Simulation summary

crystal  space group  method  E_form [eV atom⁻¹]
titanium sulfide TiS3  Cmcm  rev-vdW-DF2  -1.17